{"compound": "VLiTe₂", "space_group": "P6₃/mmc", "method": "PET-MAD-S 1.6 (machine-learned potential)", "volume of the conventional unit cell (Z = 2) [Å³]": 171.6, "volume per atom [Å³]": 21.45}
{"compound": "Ti₇HfSi₈", "space_group": "Pm", "method": "DFT (PBEsol)", "volume of the conventional unit cell [Å³]": 237.8, "number of atoms in the cell": 16, "volume per atom [Å³]": 14.86}
{"compound": "face-centered cubic Pd", "method": "GFN1-xTB (tight binding)", "volume of the conventional unit cell [Å³]": 63.35, "number of atoms in the cell": 4}
{"compound": "Zr2NbN3", "space_group": "C2/c", "method": "DFT (PBE)", "volume of the conventional unit cell (24 atoms) [Å³]": 280.4, "volume per atom [Å³]": 11.68}